Computed values

HSE06 gives Fe3Cu3Sb2As (P-6) (remark: not the ground state) an atomic volume of 16.8 Å³/atom.